Calculated properties

| Crystal | Space group | Case | Functional | Remark | Result | experiment |
|---|---|---|---|---|---|---|
| MnCr$_2$V$_3$P$_6$O$_{24}$ | P1 | - | r2SCAN+U | - | field gradient Vzz (Mn) 4.68 ×10²¹ V/m²; field gradient's asymmetry (Mn) 0.06; quadrupole coupling size (Mn) 37.3 MHz; highest NQR line (Mn) 11.2 MHz | - |
| YIr2Si2 | P4/nmm | neutral Ir vacancy, site 2a at 0.75 0.25 0, Ir-rich | r²SCAN | - | unrelaxed formation energy 2.91 eV; change of net moment 0.0 μB | - |
| Cd$_2$MgS$_3$ | P3m1 | - | MACE-MPA-0 (machine-learned potential) | - | volume 25 Å³ per atom | - |
| In$_2$Cd$_2$Zn$_3$S$_8$ | F222 | - | HSE | - | lowest optical phonon at the zone centre (negative if imaginary) 43.43 cm⁻¹ | - |
| Zn$_6$Pt$_5$ | Immm | - | r²SCAN | - | states at Fermi level with spin-orbit coupling 0.23 per eV per atom; cohesive energy with spin-orbit coupling 3.68 eV/atom | - |
| RaNa$_4$Sb$_2$ | R$\bar{3}$m | - | r²SCAN | - | r2SCAN gap without the coupling 1.26 eV | - |
| Be$_3$ZnO$_4$ | I$\bar{4}$2m | - | r²SCAN | - | largest Pockels coefficient 1.01 pm/V; largest n3r 5.93 pm/V; largest n3r over the permittivity along the field 0.74 pm/V | - |
| orthorhombic TiNiSi | Pnma | +2% uniaxial strain along [100] | r²SCAN | - | density of states within about 0.4 eV of the Fermi level 0.476 states/eV per atom; energy relative to the unstrained cell 3.703 meV/atom; uniaxial stress, positive in tension 4.746 GPa | - |
| AlGeO$_3$ | P$\bar{3}$1m | - | GW (G0W0 from r2SCAN) | - | theoretical band gap 6.2 eV | - |
| Ba2Cu2O3 | C2/m | (001) surface, ending in O over Ba, from the bulk band edges | r²SCAN | The ionisation energy lies outside the usual range, so it may be wrong | surface ionization energy 1.3 eV | - |
| PtSnTiS$_6$ | P3m1 | +3.6% shear strain between [1-100] and [11-20] | MS2 | - | theoretical smallest direct gap 0.636 eV | - |
| SnTiBa$_2$O$_6$ | Fm$\bar{3}$m | Sn-on-Ba antisite defect (Sn$_{\mathrm{Ba}}$), in the growth that favours it most | r2SCAN with HSE06 band edges | further charges may be stable | formation energy with Fermi level at valence band top (charge +2) -2.02 eV | - |
| Co$_8$Mn$_3$Si$_5$ | Pm$\bar{3}$m | - | r²SCAN | - | permittivity at 633 nm (ε1) 11; permittivity at 633 nm (ε2) 13 | - |
| C$_{11}$H$_{10}$N$_2$O$_4$ | P$\bar{1}$ | - | r2SCAN+rVV10 | - | energy above hull 190 meV/atom; cohesive energy 5.13 eV/atom; density 1.51 g/cm³ | - |
| C15 Ir$_2$Lu | - | - | RPBE | - | formation energy -0.8 eV per atom | - |
| film of cubic Pt (111) on InSe (0001) (P$\bar{6}$m2) | - | - | r2SCAN+rVV10 with HSE06 band edges | this method failed a lab check: a barrier's change between two metals on one substrate | electron barrier 0.145 eV; hole barrier 0.956 eV | - |
| SnSSe | P$\bar{3}$m1 | - | r2SCAN+D3(BJ) | - | density 5.166 g/cm³; mean distance to the nearest neighbour 2.626 Å; lattice constant a 3.742 Å; lattice constant c 12.18 Å; mean distance from the Sn site to its 6 nearest neighbours 2.641 Å | a = 3.723 Å (CdI2 type (C6)) |
| Cd₅STeSe₃ | P1 | - | GGA-PBEsol | - | volume 28 Å³ per atom | - |
| CuPdMgGe | F$\bar{4}$3m | - | r²SCAN | - | colour CIELAB (L*) 74; colour CIELAB (a*) -5; colour CIELAB (b*) -6; colour CIELAB (C*) 7 | - |
| Cu$_2$PbBa$_2$Tl$_2$O$_8$ | I4/mmm | - | r²SCAN | - | energy above hull 54 meV/atom; cohesive energy 4.17 eV/atom; density 8.21 g/cm³; formation energy with spin-orbit coupling -1.366 eV/atom | - |
| Cu$_4$MgY(111) slab | F$\bar{4}$3m | outermost layer half a layer of Mg, subsurface Cu | r²SCAN | - | work function 3.9 eV | - |
| BaSrZnWO6 | F-43m | - | r²SCAN | - | formation energy -2.7 eV per atom | - |
| RhCaSb | Pnma | - | r²SCAN | - | mean Bader charge (Ca) 1.38 e; mean Bader charge (Rh) -0.99 e; mean Bader charge (Sb) -0.39 e | - |
| monoclinic HfO2 | P21/c | Ba on Hf's site next to F on O's site | HSE | the host may rearrange around Ba_Hf–F_O(+1) | net spin moment (charge +1) 0 μB | - |